Simulation summary

- IrRh3Sn4 in Pm: DFT-r2SCAN partial DOS of Rh 4d states at EF per eV and Rh atom 0.39, partial DOS of Ir 5d states at EF per eV and Ir atom 0.39, partial DOS of Sn 5s states at EF per eV and Sn atom 0.056, partial DOS of Sn 5p states at EF per eV and Sn atom 0.28